DFT results

## Dy<sub>5</sub>B<sub>2</sub>O<sub>6</sub>F<sub>9</sub> [C2/c, No. 15]
r²SCAN results
principal component of the electric field gradient at the boron site: 2.89 ×10²¹ V/m²
EFG asymmetry (B): 0.05
B quadrupolar coupling magnitude: 2.84 MHz
highest nuclear quadrupole resonance frequency of boron: 1.42 MHz